Simulation summary

Within r²SCAN, Pt2NiAl intermetallic [Fm-3m] is found to have a total magnetic moment of 0.43 μB per formula unit.